Computed values

With r²SCAN+rVV10, we obtain for Sc3Se2S2 [#12] a conventional cell volume (14 atoms) of 294.0 Å³.
With DFT-PBE, we obtain for Sr2ZrTiO6 [#99] a conventional cell volume of 135.7 Å³, a number of formula units Z of 1 and a volume per atom of 13.57 Å³.
Calculations on RuSi2 [#225] with RPBE yield a conventional cell volume (12 atoms) of 185.4 Å³.
Calculations on Ba3Fe2ZnO9 [#164] with DFT-r2SCAN yield a conventional cell volume (15 atoms) of 185.5 Å³.
With DFT-PBEsol, we obtain for Ni2InBi [P4mm] a conventional cell volume (Z = 1) of 69.35 Å³.
With DFT-PBEsol, we obtain for ScAgSe2 [#12] (remark: doubtful: it relaxed to a cell whose proportions differ from the given one's by over 8%) a conventional cell volume (8 atoms) of 165.6 Å³.
With DFT-r2SCAN, we obtain for Sr2CuSn3 [Fmmm] a conventional cell volume of 1425 Å³ and a number of formula units Z of 8.
With SevenNet-l3i5 (machine-learned potential), we obtain for CuCoAl2 [#123] (remark: doubtful: it relaxed to a cell whose proportions differ from the given one's by over 8%) a conventional cell volume of 51.20 Å³ and a number of formula units Z of 1.
Calculations on Sc3MgAu2 [#26] with DFT-r2SCAN yield a conventional cell volume (Z = 2) of 249.5 Å³.
With B3LYP, we obtain for SmScO3 [Pnma] a conventional cell volume (20 atoms) of 259.6 Å³.
Calculations on anti-K2NiF4-type Ca4As2O with r²SCAN+D3(BJ) yield a conventional cell volume of 312.8 Å³ and a number of formula units Z of 2.
Calculations on La2MoN2O2 [#187] with DFT-PBEsol yield a conventional cell volume (Z = 1) of 103.6 Å³.